Crystal & Space group & Case & Theory & Remark & Result \\
\hline
AgS$_3$ScSr & P2$_1$/m & holes in the valence band & HSE06 with spin–orbit coupling & - & maximum S²σ/τ at 300 K 6.6 ×10¹⁰ W/(m K² s); maximum S²σ/τ at 600 K 14 ×10¹⁰ W/(m K² s); maximum S²σ/τ at 900 K 19 ×10¹⁰ W/(m K² s) \\
Cs4LiPu3O12 & Fmm2 & - & HSE06 & - & calculated E$_g$ 2.32 eV \\
HfNbMo & I4mm & - & r²SCAN & - & imaginary part of the interband dielectric function at 3 eV 21; imaginary part of the interband dielectric function at 5 eV 16 \\
Ga$_4$La$_2$NiPt$_3$ & P$\bar{4}$m2 & - & r²SCAN & - & density of states at the Fermi level with spin-orbit coupling 0.64 per eV per atom \\
Cl$_4$F$_2$K$_2$Re & I4/mmm & - & r2SCAN+rVV10 shifted to the HSE06 gap & - & direct absorption edge (α = 1 μm⁻¹) 3.50 eV; calculated offset of the absorption onset above the band gap 0.69 eV; direct absorption edge (α = 10 μm⁻¹) 3.53 eV; coefficient of direct absorption for 589 nm light 0.00 per μm; η$_{max}$ of an ideal 0.5 μm thick solar cell (direct transitions only) 1.0 % \\
Pnma PtSi(100) on R-3m Bi4Te3(10-11) & - & - & r2SCAN+rVV10 & this method failed a lab check: work of separation & work per unit area to separate the interface into two free surfaces 1.22 J/m² \\
Al$_2$B$_2$BaO$_7$ & R32 & - & r²SCAN & - & E above hull 18 meV/atom; cohesive energy per atom 6.52 eV/atom; calculated density 3.02 g/cm³ \\
TiCu2Al & Fm-3m & - & LDA & - & average DOS within approximately ±0.2 eV of the Fermi level 0.435 states/eV per atom; mean magnitude of the group velocity on the Fermi surface 4.841 10⁵ m/s \\
FH$_2$K$_3$ & I4/mmm & - & MVS & - & calculated lowest direct bandgap 4.874 eV \\
Au$_6$PdTi & C2/m & - & r²SCAN & - & atomic volume 16.9 Å3/atom \\
amorphous 10.9Nb$_2$O$_5$·13.7TiO$_2$·3.4Ta$_2$O$_5$·72TeO$_2$ & - & - & r2SCAN+rVV10 & a learned potential made the glass; this method failed its lab check; its conductivities tend to be low & Allen–Feldman thermal conductivity κ$_{AF}$ at T = 600 K 0.725 W m⁻¹ K⁻¹ \\
Co$_2$Sn$_3$V & Cmmm & - & r²SCAN & - & average DOS within approximately ±0.4 eV of the Fermi level 0.553 states/eV per atom; spin polarization near the Fermi level -5.33 %; maximum spin magnetic moment on a single atom 1.966 Bohr magnetons \\
Al$_2$Au$_2$Eu & P4/nmm & - & r²SCAN & - & electric field gradient V$_{zz}$ at Eu 5.45 ×10²¹ V/m²; Eu-site field-gradient asymmetry parameter 0.01; magnitude of the Eu quadrupole coupling constant 119 MHz; frequency of the uppermost Eu NQR line 35.7 MHz \\
Be3TeS2 & Cmc21 & - & r2SCAN+rVV10 & - & atomic volume 16.8 Å3/atom \\
O$_7$Ti$_2$V$_2$ & C2/m & - & r2SCAN+U & - & pressure coefficient of the band gap dE_g/dP 4.8 meV/GPa; calculated band gap volume deformation potential -0.67 eV; calculated logarithmic volume derivative of the minimum direct bandgap -0.31 eV; log-log slope of magnetic moment versus volume 0.12; bulk modulus −V(∂P/∂V) 138 GPa \\
I$_6$SnSr$_2$ & C2/m & - & r2SCAN+rVV10 & - & lowest zone-centre optic mode frequency (negative when imaginary) 19.05 cm^-1 \\
Li2CdPuCl8 & P2/m & - & r2SCAN+U & - & size of the spin moment per plutonium atom with spin-orbit interaction included 3.67 Bohr magnetons; total m$_s$ (with SOC) 3.85 μB per formula unit \\
Ga$_4$MgSr & P6/mmm & - & r²SCAN & - & elastic tensor component C$_{11}$ 79.5 GPa; elastic tensor component C$_{12}$ 28.9 GPa; elastic tensor component C$_{13}$ 47.6 GPa; elastic tensor component C$_{33}$ 50.1 GPa; elastic tensor component C$_{44}$ 29.0 GPa \\
cubic trimagnesium diphosphide & - & (211)-oriented surface, terminated by half a plane of Mg$_2$P$_2$ over MgP, from the bulk band edges & r²SCAN & - & surface electron affinity 3.66 eV \\
AgLaMoO$_8$W & I$\bar{4}$ & - & PET-OMAD-S (machine-learned potential) & - & arithmetic mean of the Voigt and Reuss shear moduli 18.97 GPa; Hill Young's modulus E$_H$ 52.52 GPa; elastic stiffness constant C$_{11}$ 103.8 GPa; elastic stiffness constant C$_{12}$ 52.35 GPa; elastic stiffness constant C$_{13}$ 65.09 GPa; elastic stiffness constant C$_{33}$ 112.0 GPa \\
Na2AgBiS4 & P-42c & P-4 order with 67% unlike pairs & GAM & doubtful: it includes the strain energy of another functional's geometry & energy relative to the I$\bar{4}$ ordering 29.71 meV/atom \\
CaMgAuAl & Cmc21 & - & r²SCAN & - & electric field gradient V$_{zz}$ at Ca 2.72 ×10²¹ V/m²; Ca-site field-gradient asymmetry parameter 0.72; magnitude of the Ca quadrupole coupling constant 2.68 MHz; frequency of the uppermost Ca NQR line 0.544 MHz; electric field gradient V$_{zz}$ at Mg 1.01 ×10²¹ V/m²; Mg-site field-gradient asymmetry parameter 0.36 \\
Ag$_3$Sc$_3$Te$_8$Zr & R$\bar{3}$m & - & r2SCAN+rVV10 & - & ⟨V$_{Bader}$⟩(Ag) 20.3 Å^3; ⟨V$_{Bader}$⟩(Sc) 11.9 Å^3; ⟨V$_{Bader}$⟩(Zr) 15.2 Å^3; ⟨V$_{Bader}$⟩(Te) 38.3 Å^3 \\
BaSn$_2$YbZn$_2$ & P$\bar{3}$m1 & - & r²SCAN & - & Ba 5d projected DOS at the Fermi level (states/eV per Ba atom) 0.21; Yb 5d projected DOS at the Fermi level (states/eV per Yb atom) 0.29; Yb 4f projected DOS at the Fermi level (states/eV per Yb atom) 0.70; Zn 3d projected DOS at the Fermi level (states/eV per Zn atom) 0.006; Sn 5s projected DOS at the Fermi level (states/eV per Sn atom) 0.011; Sn 5p projected DOS at the Fermi level (states/eV per Sn atom) 0.23 \\
monoclinic cesium trichlorostannate & - & - & r2SCAN+rVV10 & - & elastic tensor component C$_{11}$ 25.5 GPa; elastic tensor component C$_{12}$ 7.0 GPa; elastic tensor component C$_{13}$ 9.6 GPa; elastic tensor component C$_{22}$ 17.9 GPa; elastic tensor component C$_{23}$ 8.5 GPa; elastic tensor component C$_{33}$ 20.1 GPa \\
titanium(II) selenide & P6$_3$/mmc & -0.5% uniaxial strain along [0001] & GGA-PBEsol & - & lowest zone-centre optic mode frequency (negative when imaginary) 176.1 cm^-1 \\
rhombohedral CuAlO$_2$(01$\bar{1}$2) covered by TaB$_2$(10$\bar{1}$1) & - & - & r2SCAN+rVV10 with HSE06 band edges & this method failed a lab check: a barrier's change between two metals on one substrate & n-type Schottky barrier height 1.43 eV; p-type Schottky barrier height 2.07 eV \\
LTO La$_2$NiO$_4$ & - & Ni 2p photoelectron line, reference: NiAl, in space group 221 & r²SCAN & - & initial-state contribution to the core-level shift -0.44 eV \\
C$_6$H$_{16}$F$_6$N$_2$OTi & P$\bar{1}$ & - & r2SCAN+rVV10 & - & electron DOS mass m$_{de}$ 24 m₀; conduction band effective density of states N$_c$ at 300 K 3e+21 cm⁻³; energy difference between the first and second conduction bands 0.05 eV; density of states effective mass of holes 22 m₀; effective density of states for holes at T = 300 K 2.7e+21 cm⁻³; energy separation ΔE to the next valence band 0.00 eV \\
CoGe & Pnma & (001) surface, 12.1 Å film & PBEsol+DMFT & - & max. long-lived d moment (PM state) 0.320 Bohr magnetons; maximum instantaneous local moment of a d shell 1.405 Bohr magnetons; quasiparticle mass enhancement 1.451 \\
C16H20MnN8O6 & P-1 & - & r2SCAN+rVV10 & - & Bader partial charge averaged over Mn sites 1.60 e; Bader partial charge averaged over C sites 0.38 e; Bader partial charge averaged over O sites -1.27 e; Bader partial charge averaged over N sites -0.54 e; Bader partial charge averaged over H sites 0.21 e \\
O$_3$TiV & R$\bar{3}$ & - & r²SCAN & - & average spin moment per V atom including induced moments 2.54 Bohr magnetons \\